Simulation summary

MgTi2MnIr2Ga2 [P-4m2]; r²SCAN; magnitude of the Ti quadrupole coupling constant 4.34 MHz; Ti NQR frequency ν_NQR (highest line) 0.899 MHz; EFG asymmetry parameter η at the Mn site 0.00
LaZnGe [P-6m2]; r²SCAN; magnitude of the Zn quadrupole coupling constant 5.68 MHz; Zn NQR frequency ν_NQR (highest line) 1.70 MHz; EFG tensor eigenvalue Vzz for Ge -3.36 ×10²¹ V/m²; EFG asymmetry parameter η at the Ge site 0.00; magnitude of the Ge quadrupole coupling constant 15.9 MHz; Ge NQR frequency ν_NQR (highest line) 2.66 MHz
La5InS4 [I4/m, #87]; r2SCAN+rVV10; magnitude of the S quadrupole coupling constant 1.13 MHz; S NQR frequency ν_NQR (highest line) 0.568 MHz
Gd2AlGe2 [C2/c, #15]; r²SCAN; magnitude of the Al quadrupole coupling constant 4.20 MHz; Al NQR frequency ν_NQR (highest line) 1.12 MHz; EFG tensor eigenvalue Vzz for Ge 13.0 ×10²¹ V/m²; EFG asymmetry parameter η at the Ge site 0.76; magnitude of the Ge quadrupole coupling constant 61.5 MHz; Ge NQR frequency ν_NQR (highest line) 9.76 MHz
C13H8BrNOS [P21, #4]; r2SCAN+rVV10; magnitude of the N quadrupole coupling constant 3.54 MHz; N NQR frequency ν_NQR (highest line) 3.12 MHz; EFG tensor eigenvalue Vzz for S -19.5 ×10²¹ V/m²; EFG asymmetry parameter η at the S site 0.18; magnitude of the S quadrupole coupling constant 32.7 MHz; S NQR frequency ν_NQR (highest line) 16.4 MHz
Ba2SrF8 [C2/m, #12]; r²SCAN; magnitude of the Sr quadrupole coupling constant 34.1 MHz; Sr NQR frequency ν_NQR (highest line) 5.36 MHz
K2Cu2MgSe4 [C2/m, #12]; r²SCAN; magnitude of the Cu quadrupole coupling constant 21.3 MHz; Cu NQR frequency ν_NQR (highest line) 11.7 MHz; EFG tensor eigenvalue Vzz for Mg 1.72 ×10²¹ V/m²; EFG asymmetry parameter η at the Mg site 0.09; magnitude of the Mg quadrupole coupling constant 8.27 MHz; Mg NQR frequency ν_NQR (highest line) 2.48 MHz
ordered Pd2Sb0.5As0.5 [Cmc21, #36]; r²SCAN; magnitude of the As quadrupole coupling constant 35.8 MHz; As NQR frequency ν_NQR (highest line) 20.5 MHz
Na2InVCl6 [P1]; r2SCAN+U+rVV10; magnitude of the V quadrupole coupling constant 8.75 MHz; V NQR frequency ν_NQR (highest line) 1.85 MHz
Mo2NiPt8 [C2/m, #12]; r²SCAN; magnitude of the Ni quadrupole coupling constant 20.7 MHz; Ni NQR frequency ν_NQR (highest line) 11.2 MHz
LaGaAl2 [Cmcm, #63]; r²SCAN; magnitude of the Ga quadrupole coupling constant 6.02 MHz; Ga NQR frequency ν_NQR (highest line) 3.02 MHz; EFG tensor eigenvalue Vzz for Al -0.39 ×10²¹ V/m²; EFG asymmetry parameter η at the Al site 0.02; magnitude of the Al quadrupole coupling constant 1.37 MHz; Al NQR frequency ν_NQR (highest line) 0.410 MHz
K2NHS2O6 [C2/c]; r²SCAN; magnitude of the N quadrupole coupling constant 6.14 MHz; N NQR frequency ν_NQR (highest line) 5.00 MHz; EFG tensor eigenvalue Vzz for H 3.56 ×10²¹ V/m²; EFG asymmetry parameter η at the H site 0.24; magnitude of the H quadrupole coupling constant 0.246 MHz; H NQR frequency ν_NQR (highest line) 0.199 MHz
Sr2Pd3Zn [P63/mmc, #194]; r²SCAN; magnitude of the Pd quadrupole coupling constant 176 MHz; Pd NQR frequency ν_NQR (highest line) 51.5 MHz; EFG tensor eigenvalue Vzz for Zn -5.77 ×10²¹ V/m²; EFG asymmetry parameter η at the Zn site 0.00; magnitude of the Zn quadrupole coupling constant 17.0 MHz; Zn NQR frequency ν_NQR (highest line) 5.11 MHz
Gd2Cu2O2SeS [P4mm, #99]; r²SCAN; magnitude of the O quadrupole coupling constant 0.590 MHz; O NQR frequency ν_NQR (highest line) 0.175 MHz; EFG tensor eigenvalue Vzz for Se 4.28 ×10²¹ V/m²; EFG asymmetry parameter η at the Se site 0.00; EFG tensor eigenvalue Vzz for S -1.96 ×10²¹ V/m²; EFG asymmetry parameter η at the S site 0.00
ordered Cs0.5Rb0.25K0.25Br [P2/m, #10]; r2SCAN+rVV10; magnitude of the K quadrupole coupling constant 0.601 MHz; K NQR frequency ν_NQR (highest line) 0.305 MHz
Th2Zn2In [Cmmm, #65]; r²SCAN; magnitude of the Zn quadrupole coupling constant 6.99 MHz; Zn NQR frequency ν_NQR (highest line) 1.89 MHz; EFG tensor eigenvalue Vzz for In 9.84 ×10²¹ V/m²; EFG asymmetry parameter η at the In site 0.86; magnitude of the In quadrupole coupling constant 184 MHz; In NQR frequency ν_NQR (highest line) 28.7 MHz
AcScPd2Ga2 [P-3m1]; r²SCAN; magnitude of the Ga quadrupole coupling constant 42.6 MHz; Ga NQR frequency ν_NQR (highest line) 21.3 MHz
PdBiSb [P213]; r²SCAN; magnitude of the Bi quadrupole coupling constant 128 MHz; Bi NQR frequency ν_NQR (highest line) 21.4 MHz; EFG tensor eigenvalue Vzz for Sb 2.97 ×10²¹ V/m²; EFG asymmetry parameter η at the Sb site 0.00; magnitude of the Sb quadrupole coupling constant 39.0 MHz; Sb NQR frequency ν_NQR (highest line) 11.7 MHz
lithium metatantalate [P213, #198]; r²SCAN; magnitude of the Ta quadrupole coupling constant 1691 MHz; Ta NQR frequency ν_NQR (highest line) 362 MHz; EFG tensor eigenvalue Vzz for O -3.07 ×10²¹ V/m²; EFG asymmetry parameter η at the O site 0.77; magnitude of the O quadrupole coupling constant 1.90 MHz; O NQR frequency ν_NQR (highest line) 0.522 MHz
C22H12F8N6NiO2 [P-1, #2]; r2SCAN+rVV10; magnitude of the O quadrupole coupling constant 9.44 MHz; O NQR frequency ν_NQR (highest line) 2.83 MHz
Mg2Ni2PtZn5 [P4/mbm, #127]; r²SCAN; magnitude of the Ni quadrupole coupling constant 4.26 MHz; Ni NQR frequency ν_NQR (highest line) 2.19 MHz
ordered Sr0.5Ca0.5PdAl2 [Amm2, #38]; r²SCAN; magnitude of the Ca quadrupole coupling constant 2.91 MHz; Ca NQR frequency ν_NQR (highest line) 0.577 MHz
Ca2Ru2CAs2 [C2/m, #12]; r²SCAN; magnitude of the As quadrupole coupling constant 53.0 MHz; As NQR frequency ν_NQR (highest line) 28.3 MHz
BaSr2SbN [P4/mmm, #123]; r2SCAN+rVV10; magnitude of the Sr quadrupole coupling constant 153 MHz; Sr NQR frequency ν_NQR (highest line) 25.5 MHz; EFG tensor eigenvalue Vzz for Sb 8.77 ×10²¹ V/m²; EFG asymmetry parameter η at the Sb site 0.00; magnitude of the Sb quadrupole coupling constant 115 MHz; Sb NQR frequency ν_NQR (highest line) 34.5 MHz
LaPd6B [R-3m, #166]; r²SCAN; magnitude of the Pd quadrupole coupling constant 99.9 MHz; Pd NQR frequency ν_NQR (highest line) 28.0 MHz; EFG tensor eigenvalue Vzz for B -0.16 ×10²¹ V/m²; EFG asymmetry parameter η at the B site 0.00; magnitude of the B quadrupole coupling constant 0.154 MHz; B NQR frequency ν_NQR (highest line) 0.077 MHz
Sr2TiRuO6 [I4/m]; r²SCAN; magnitude of the Ti quadrupole coupling constant 1.21 MHz; Ti NQR frequency ν_NQR (highest line) 0.259 MHz
Sr2HfO4 [I41/acd, #142]; r²SCAN; magnitude of the Hf quadrupole coupling constant 358 MHz; Hf NQR frequency ν_NQR (highest line) 76.7 MHz
Zr2TiAu [P42/mmc, #131]; r²SCAN; magnitude of the Ti quadrupole coupling constant 1.38 MHz; Ti NQR frequency ν_NQR (highest line) 0.295 MHz
NaMgCl3 [R-3, #148]; r²SCAN; magnitude of the Mg quadrupole coupling constant 0.362 MHz; Mg NQR frequency ν_NQR (highest line) 0.109 MHz; EFG tensor eigenvalue Vzz for Cl -5.16 ×10²¹ V/m²; EFG asymmetry parameter η at the Cl site 0.40; magnitude of the Cl quadrupole coupling constant 10.2 MHz; Cl NQR frequency ν_NQR (highest line) 5.23 MHz
Ni3AlB [P63/mmc, #194]; r²SCAN; magnitude of the Al quadrupole coupling constant 11.7 MHz; Al NQR frequency ν_NQR (highest line) 3.51 MHz; EFG tensor eigenvalue Vzz for B 0.74 ×10²¹ V/m²; EFG asymmetry parameter η at the B site 0.00; magnitude of the B quadrupole coupling constant 0.722 MHz; B NQR frequency ν_NQR (highest line) 0.361 MHz
Li2AlF5 [Cmcm]; r²SCAN; magnitude of the Al quadrupole coupling constant 5.40 MHz; Al NQR frequency ν_NQR (highest line) 1.61 MHz
Y5Ni2Al [I4/mcm, #140]; r²SCAN; magnitude of the Al quadrupole coupling constant 3.44 MHz; Al NQR frequency ν_NQR (highest line) 1.03 MHz